Calculated properties

| formula | space group | functional | result |
|---|---|---|---|
| C18H4Br4N4S4 | #2 | PET-OMat-S+D3(BJ) (machine-learned potential) | cell volume V (34 atoms) 482.3 Å³ |
| Cr2Os2O11 | #166 | r2SCAN+U+rVV10 | cell volume V (hexagonal axes) 594.0 Å³; number of atoms in the cell 45; volume per atom 13.20 Å³ |